r²SCAN gives Ge2 Ni1 Sr1 Zn1 [#119] a reflectivity (450 nm) of 52 %, a reflectivity (550 nm) of 45 %, a reflectivity (633 nm) of 39 % and a reflectivity (650 nm) of 37 %.

r²SCAN gives Au2 Ba3 Ga4 [#12] a reflectivity (450 nm) of 34 %, a reflectivity (550 nm) of 56 %, a reflectivity (633 nm) of 57 % and a reflectivity (650 nm) of 58 %.

r²SCAN gives Y8GaP3Se4 [R-3m] a reflectivity (450 nm) of 30 %, a reflectivity (550 nm) of 22 %, a reflectivity (633 nm) of 24 % and a reflectivity (650 nm) of 25 %.

r²SCAN gives Al16 Ba2 Pt9 [#71] a reflectivity (450 nm) of 42 %, a reflectivity (550 nm) of 50 %, a reflectivity (633 nm) of 60 % and a reflectivity (650 nm) of 61 %.

r²SCAN gives Cu2 Ni2 Zn3 [#65] a reflectivity (450 nm) of 52 %, a reflectivity (550 nm) of 58 %, a reflectivity (633 nm) of 65 % and a reflectivity (650 nm) of 65 %.

r²SCAN predicts that TaFe4Ru [F-43m] has a reflectivity (450 nm) of 61 %, a reflectivity (550 nm) of 61 %, a reflectivity (633 nm) of 58 % and a reflectivity (650 nm) of 58 %.

r²SCAN+rVV10 predicts that Pb1 Po3 Sn2 [#71] has a reflectivity (450 nm) of 82 %, a reflectivity (550 nm) of 79 %, a reflectivity (633 nm) of 79 % and a reflectivity (650 nm) of 79 %.

r²SCAN predicts that Ir1 Pt1 Rh1 [#107] has a reflectivity (450 nm) of 75 %, a reflectivity (550 nm) of 78 %, a reflectivity (633 nm) of 78 % and a reflectivity (650 nm) of 78 %.